## Ca5Pt3 (P63/mcm)
DFT-r2SCAN results
imaginary dielectric function ε2 (interband only) at 3 eV: 6.2
imaginary dielectric function ε2 (interband only) at 5 eV: 5.9

## Cr3GeN (P-421m)
DFT-r2SCAN results
imaginary dielectric function ε2 (interband only) at 3 eV: 12
imaginary dielectric function ε2 (interband only) at 5 eV: 9.4

## AgZnIn2 (R-3m)
DFT-r2SCAN results
imaginary dielectric function ε2 (interband only) at 3 eV: 9.0
imaginary dielectric function ε2 (interband only) at 5 eV: 1.8

## Zr3GeP (Cmcm)
DFT-r2SCAN results
imaginary dielectric function ε2 (interband only) at 3 eV: 14
imaginary dielectric function ε2 (interband only) at 5 eV: 8.8